{"compound": "Ni2Co2PtAl5", "space_group": "C2/m", "method": "DFT (PBEsol)", "unit cell volume (Z = 2) [Å³]": 242.2}
{"compound": "trigonal ordered W₀.₅Mo₀.₅N", "space_group": "#156", "method": "HISS+SOC", "unit cell volume (4 atoms) [Å³]": 45.79}
{"compound": "tetragonal WZr₁₅O₃₂", "space_group": "#121", "method": "PBE0", "unit cell volume (Z = 2) [Å³]": 1063, "volume per atom [Å³]": 11.07}
{"compound": "Hg6S2Te3Se", "space_group": "Cm", "method": "DFT (PBEsol)", "remark": "doubtful", "unit cell volume (Z = 2) [Å³]": 729.1, "volume per atom [Å³]": 30.38}
{"compound": "tetragonal GaIn₂P₃", "space_group": "#119", "method": "PET-OMAD-S (machine-learned potential)", "unit cell volume [Å³]": 282.8, "number of formula units Z": 2}
{"compound": "tetragonal FeMn₅As₂Se₂", "space_group": "#99", "method": "r2SCAN meta-GGA", "unit cell volume [Å³]": 188.0, "number of formula units Z": 1, "volume per atom [Å³]": 18.80}
{"compound": "monoclinic Sn₂C₃Si₃", "space_group": "#8", "method": "r2SCAN meta-GGA", "unit cell volume (16 atoms) [Å³]": 245.3}
{"compound": "VNi2Be", "space_group": "P63/mmc", "method": "DFT (PBEsol)", "unit cell volume (8 atoms) [Å³]": 86.24, "volume per atom [Å³]": 10.78}
{"compound": "InAl5P6", "space_group": "P3m1", "method": "r2SCAN meta-GGA", "unit cell volume [Å³]": 256.4, "number of atoms in the cell": 12}
{"compound": "tetragonal Ni₄Y₃B₄C₃", "space_group": "#139", "method": "r2SCAN meta-GGA", "unit cell volume (Z = 2) [Å³]": 321.2, "volume per atom [Å³]": 11.47}
{"compound": "LaNiZnGe2", "space_group": "I-4m2", "method": "SevenNet-l3i5 (machine-learned potential)", "unit cell volume (10 atoms) [Å³]": 185.1, "volume per atom [Å³]": 18.51}
{"compound": "cinnabar HgTe", "method": "DFT-LDA", "unit cell volume (Z = 3) [Å³]": 173.9}
{"compound": "orthorhombic Sn₂CdCa", "space_group": "#38", "method": "DFT (PBE)", "unit cell volume [Å³]": 234.6, "number of atoms in the cell": 8}
{"compound": "rhombohedral ZnCoSi₂As₂", "space_group": "#160", "method": "MACE-MPA-0 (machine-learned potential)", "remark": "doubtful: it relaxed to a cell whose proportions differ from the given one's by over 8%", "unit cell volume (hexagonal axes, 18 atoms) [Å³]": 298.3}
{"compound": "cubic InCuRhZr", "space_group": "#216", "method": "DFT (PBEsol)", "unit cell volume (Z = 4) [Å³]": 263.4, "volume per atom [Å³]": 16.46}
{"compound": "2H delafossite AlCuO₂", "method": "r2SCAN+U", "unit cell volume (Z = 2) [Å³]": 79.44}
{"compound": "tetragonal CSi₅", "space_group": "#119", "method": "DFT (PBEsol)", "unit cell volume [Å³]": 196.3, "number of atoms in the cell": 12, "volume per atom [Å³]": 16.36}
{"compound": "monoclinic SnLi₂GeSe₄", "space_group": "#8", "method": "DFT (PBEsol)", "unit cell volume [Å³]": 373.5, "number of formula units Z": 2, "volume per atom [Å³]": 23.35}
{"compound": "AlO", "space_group": "Imm2", "method": "PET-OMAD-S (machine-learned potential)", "unit cell volume (8 atoms) [Å³]": 117.5}
{"compound": "rhombohedral ZnCd₄S₅", "space_group": "#160", "method": "r2SCAN meta-GGA", "unit cell volume (hexagonal axes) [Å³]": 724.5, "number of formula units Z": 3}
{"compound": "hexagonal BiSrCs", "space_group": "#189", "method": "r2SCAN+rVV10", "unit cell volume [Å³]": 409.8, "number of formula units Z": 3, "volume per atom [Å³]": 45.53}
{"compound": "HfZrGe2O8", "space_group": "I-4m2", "method": "MACE-MPA-0 (machine-learned potential)", "unit cell volume (24 atoms) [Å³]": 288.9, "volume per atom [Å³]": 12.04}
{"compound": "tetragonal GaCuTa₄", "space_group": "#97", "method": "MACE-MPA-0 (machine-learned potential)", "unit cell volume (Z = 2) [Å³]": 198.1, "volume per atom [Å³]": 16.51}
{"compound": "VI2·2H2O", "space_group": "P-1", "method": "r2SCAN+U+rVV10", "unit cell volume [Å³]": 151.8, "number of atoms in the cell": 9}